| compound | symmetry | case | functional | remark | net spin moment [μ_B/atom] | measured |
|---|---|---|---|---|---|---|
| Sr2B2O5 (strontium pyroborate) | P2_1/c, #14 | - | DFT (r2SCAN) | - | 0.00 | - |
| copper molybdate-III | - | -4.5% biaxial strain in (010), no Poisson relaxation | DFT (r2SCAN) | not the ground state; doubtful: two programs disagree under PBEsol | 0.17 | - |
| Mn4NiTa5 | P4/mmm, #123 | - | DFT (r2SCAN) | - | 0.00 | - |
| L12 CoNi3 | Pm-3m, #221 | +0.8% (001) biaxial strain | DFT (r2SCAN) | doubtful: the cells may be in different spin or electronic states, so their differences needn't come from the stated change | 1.05 | unstrained Co0.25Ni0.75 (alloy, Fm-3m): saturation moment per atom 0.89 μB |
| CoMoO6Te | P2_12_12, #18 | - | r2SCAN+U+rVV10 | - | 0.00 | - |
| KVCl3 | P63/mmc | - | r2SCAN+U+rVV10 | - | 0.00 | - |
| AlLa5O13Si2 | Pm, #6 | - | DFT (r2SCAN) | - | 0.00 | - |
| Cu3V | Pm-3m, #221 | cell parameters taken from VIr3 | WC | - | 0.78 | - |
| Ag2Te (silver telluride) | I4_132, #214 | - | r2SCAN+rVV10 | - | 0.00 | - |
| Ca3N2 (calcium nitride) | R-3c, #167 | - | DFT (r2SCAN) | - | 0.00 | - |
| NdPrTe | I4/mmm, #139 | - | rev-vdW-DF2 | 4f moments left out | 0.00 | - |
| C7H3NO6U | P2_1/c, #14 | - | r2SCAN+rVV10 | - | 0.00 | - |
| I7TeZr3 | P3m1, #156 | - | r2SCAN+rVV10 | - | 0.27 | - |
| TlEuBr3 | Cmcm | - | r2SCAN+rVV10 | - | 1.40 | - |
| Ti2Fe | I4/mcm | - | DFT (r2SCAN) | - | 0.23 | - |
| MnReTa2 | Fm-3m, #225 | - | DFT (r2SCAN) | - | 0.00 | - |